First-principles data

CsPbBiCl6 [#149] was studied in DFT-r2SCAN, where its unit cell volume equals 354.7 Å³ and its number of atoms in the cell equals 9. Within DFT-r2SCAN, YScSn6 [#225] is found to have a unit cell volume (Z = 4) of 805.8 Å³.